Calculated properties

Calculations on LiCdScF₆ (P-31c, no. 163) with r2SCAN meta-GGA yield a mean Li Bader volume of 2.9 Å³, a mean Cd Bader volume of 14.4 Å³, a mean Sc Bader volume of 8.1 Å³ and a mean F Bader volume of 14.6 Å³. With r2SCAN meta-GGA, we obtain for Mg4Ni3In8 (P-4m2) a mean Mg Bader volume of 6.9 Å³, a mean Ni Bader volume of 19.8 Å³ and a mean In Bader volume of 27.7 Å³. Calculations on La₃Mg₄Zn₄ (Immm, no. 71) with r2SCAN meta-GGA yield a mean La Bader volume of 26.7 Å³, a mean Mg Bader volume of 9.4 Å³ and a mean Zn Bader volume of 36.8 Å³. Calculations on MoRu₄Al₃ (P4/mmm, no. 123) with r2SCAN meta-GGA yield a mean Mo Bader volume of 12.7 Å³, a mean Ru Bader volume of 20.2 Å³ and a mean Al Bader volume of 5.1 Å³. With r2SCAN meta-GGA, we obtain for Ti5Sn (Cmmm) a mean Ti Bader volume of 15.4 Å³ and a mean Sn Bader volume of 29.4 Å³. Calculations on CrSbO4 (I41md) with r²SCAN+U yield a mean Cr Bader volume of 7.8 Å³, a mean Sb Bader volume of 8.9 Å³ and a mean O Bader volume of 12.1 Å³. With r2SCAN meta-GGA, we obtain for YMg4Ir (Pmma) a mean Y Bader volume of 21.5 Å³, a mean Mg Bader volume of 13.7 Å³ and a mean Ir Bader volume of 56.3 Å³. Calculations on B2 GdAl with r2SCAN meta-GGA yield a mean Gd Bader volume of 20.5 Å³ and a mean Al Bader volume of 27.5 Å³. With r²SCAN+rVV10, we obtain for NaBaH (P4/nmm, no. 129) a mean Na Bader volume of 49.3 Å³, a mean Ba Bader volume of 38.2 Å³ and a mean H Bader volume of 14.7 Å³. Calculations on Y₃Fe₇Co₂ (R-3m, no. 166) with r2SCAN meta-GGA yield a mean Y Bader volume of 15.1 Å³, a mean Fe Bader volume of 16.0 Å³ and a mean Co Bader volume of 15.0 Å³. Calculations on C₃H₁₀CuO₈ (P-1, no. 2) with r²SCAN+rVV10 yield a mean Cu Bader volume of 9.4 Å³, a mean H Bader volume of 2.4 Å³, a mean C Bader volume of 6.2 Å³ and a mean O Bader volume of 15.7 Å³. With r²SCAN+rVV10, we obtain for ScPSe₂S₂ (P-1, no. 2) a mean Sc Bader volume of 10.8 Å³, a mean P Bader volume of 12.3 Å³, a mean Se Bader volume of 30.6 Å³ and a mean S Bader volume of 27.7 Å³.